r2SCAN+rVV10 predicts that Mo₃Te₄(101̄1) [R3̄] covered by TaP(001) [I4₁md] has a minimum interfacial distance of 2.54 Å and a contact potential difference Φ(film) − Φ(substrate) of -0.650 eV.

hybrid DFT (HSE06) predicts that RbTiCl₅ [Imm2, No. 44] has a theoretical direct band gap of 3.75 eV and a theoretical energy gap including spin-orbit interaction of 3.71 eV.

DFT (r2SCAN) gives HfRuIrAl [F-43m] (-1% uniaxial strain along [111]) a lowest zone-centre optic mode frequency (negative when imaginary) of 175.6 1/cm.

HSE06, of the electrons alone, at long wavelengths gives KPbIO₆ [P312, No. 149] a double refraction of 0.328 and a real part of the refractive index of 1.739.